Q: What does r2SCAN give for Sr₃ZnIn (space group No. 11)?
A: The total moment μ_tot is 0.00 μB per formula unit.

Q: What does r²SCAN+rVV10 give for AgBr (space group No. 113)?
A: The total magnetic moment is 0.00 μB per formula unit.

Task: estimate the OFR2 result for MgMnAu2 (space group P4/mmm) (remark: other calculations of this phase find no net moment).
Answer: total magnetic moment 4.17 μB per formula unit

Q: What does r2SCAN give for VReO₆ (space group No. 146)?
A: The total magnetic moment is 0.00 μB per formula unit.

Q: What does r2SCAN give for Cs₂TlPdF₆ (space group No. 225)?
A: The net moment per formula unit is 1.0 μB.

Q: What does r2SCAN give for 3R-CuCrO₂?
A: The magnetic moment is 0.00 μB/formula unit.

Q: What does PBEsol give for Mo3B2 (space group Cmmm)?
A: The net magnetic moment is 0.00 μB/formula unit.

Task: estimate the r2SCAN result for Y₂ScC₄S (space group No. 44).
Answer: net moment per formula unit 0.00 μB

Task: estimate the r2SCAN result for Ba₃AuIn (space group No. 69).
Answer: total magnetic moment per formula unit 0.00 Bohr magnetons

Q: What does r2SCAN give for BaCo2O3 (space group Cmmm)?
A: The magnetic moment is 0.00 μB/formula unit.

Q: What does PBEsol give for Fe₃Co₂Ni (space group No. 164)?
A: The net moment per formula unit is 12.26 μB.

Task: estimate the HSE06+D3 result for Na₄SrBi₂ (space group No. 141).
Answer: total magnetic moment per formula unit 0.00 μB